Computed values

crystal; space group; functional; result
Tl4CaPu3O12; Im-3m, No. 229; r2SCAN meta-GGA; "magnitude of the spin contribution to the plutonium magnetic moment in the presence of SOC 1.82 Bohr magnetons; net μ_spin (SOC) 5.64 μB per formula unit"
Cs4YNp3S8; R-3m; r2SCAN+rVV10; "magnitude of the spin contribution to the neptunium magnetic moment in the presence of SOC 3.52 Bohr magnetons; net μ_spin (SOC) 11.62 μB per formula unit"
PuICl; P3m1, No. 156; r2SCAN+rVV10; "magnitude of the spin contribution to the plutonium magnetic moment in the presence of SOC 5.04 Bohr magnetons; net μ_spin (SOC) 5.86 μB per formula unit"
Rb3InNp2S6; C2/m, No. 12; r2SCAN+rVV10; "magnitude of the spin contribution to the neptunium magnetic moment in the presence of SOC 3.46 Bohr magnetons; net μ_spin (SOC) 7.74 μB per formula unit"